Simulation summary

At the r2SCAN+rVV10 with HSE06 band edges level, a cubic CdTe(110)/tetragonal AgGaSe2(101) stack shows a valence band lineup (film measured from the substrate) of 0.37 eV and a conduction band lineup (film measured from the substrate) of 0.27 eV.
At the r2SCAN+rVV10 with HSE06 band edges level, F-43m SiGe(110) on Fm-3m Na2Se(110) shows a valence band lineup (film measured from the substrate) of 2.24 eV and a conduction band lineup (film measured from the substrate) of 0.30 eV.
According to r2SCAN+rVV10 with HSE06 band edges, R-3m CuAlO2(01-12) on Pm-3m BaSnO3(100) has a valence band lineup (film measured from the substrate) of 1.93 eV and a conduction band lineup (film measured from the substrate) of 2.84 eV.
At the r2SCAN+rVV10 with HSE06 band edges level, I4/mmm Ca4Bi2O(001) on I4/mmm Ba4As2O(001) shows a valence band lineup (film measured from the substrate) of 1.78 eV and a conduction band lineup (film measured from the substrate) of 1.57 eV.
At the r2SCAN+rVV10 level, a tetragonal ZnGeP2(110)/tetragonal CuGaSe2(110) stack (remark: not checked against measurements) shows a valence band lineup (film measured from the substrate) of -0.29 eV and a conduction band lineup (film measured from the substrate) of 0.53 eV.
At the r2SCAN+rVV10 with HSE06 band edges level, a rhombohedral CdCl2(0001)/rhombohedral YOF(0001) stack, fit 3 shows a valence band lineup (film measured from the substrate) of -1.18 eV and a conduction band lineup (film measured from the substrate) of -2.98 eV.
According to r2SCAN+rVV10 with HSE06 band edges, an orthorhombic AlGaN2(100) [wurtzite (11-20)]/orthorhombic Y3TaO7(010) stack has a valence band lineup (film measured from the substrate) of 0.279 eV and a conduction band lineup (film measured from the substrate) of -0.398 eV.
According to r2SCAN+rVV10 with HSE06 band edges, an antifluorite Na2O(111)/orthorhombic SrGd2O4(001) stack (remark: 4f levels left out) has a valence band lineup (film measured from the substrate) of 0.334 eV and a conduction band lineup (film measured from the substrate) of -1.16 eV.
At the r2SCAN+rVV10 with HSE06 band edges level, a cubic BeSe(110)/c-BN(110) stack shows a valence band lineup (film measured from the substrate) of 1.56 eV and a conduction band lineup (film measured from the substrate) of -0.896 eV.
At the r2SCAN+rVV10 with HSE06 band edges level, an orthorhombic MoO3(100)/anti-PbCl2-type Cs2S(100) stack shows a valence band lineup (film measured from the substrate) of -1.79 eV and a conduction band lineup (film measured from the substrate) of -1.80 eV.
According to r2SCAN+rVV10 with HSE06 band edges, a tetragonal Ba2ZrO4(001)/orthorhombic Sr3P4(100) stack has a valence band lineup (film measured from the substrate) of -2.47 eV and a conduction band lineup (film measured from the substrate) of 0.644 eV.
At the r2SCAN+rVV10 with HSE06 band edges level, R3m ZrCl2(0001) on F-43m InP(110) shows a valence band lineup (film measured from the substrate) of 1.10 eV and a conduction band lineup (film measured from the substrate) of 1.08 eV.
According to r2SCAN+rVV10 with HSE06 band edges, C2/m MgV2O6(001) on Pna21 ZnSiN2(100) has a valence band lineup (film measured from the substrate) of -1.71 eV and a conduction band lineup (film measured from the substrate) of -2.61 eV.
According to r2SCAN+rVV10 with HSE06 band edges, a tetragonal Ga2AsP(112) [zincblende (110)]/SiC(110) [F-43m] stack has a valence band lineup (film measured from the substrate) of 0.99 eV and a conduction band lineup (film measured from the substrate) of 0.53 eV.
At the r2SCAN+rVV10 with HSE06 band edges level, an InSe(0001) [P6_3/mmc]/tetragonal AlInAs2(100) [zincblende (110)] stack shows a valence band lineup (film measured from the substrate) of -0.41 eV and a conduction band lineup (film measured from the substrate) of -0.68 eV.
At the r2SCAN+rVV10 with HSE06 band edges level, R-3 CaSnF6(01-12) on F-43m SiC(111)B shows a valence band lineup (film measured from the substrate) of -3.68 eV and a conduction band lineup (film measured from the substrate) of 2.06 eV.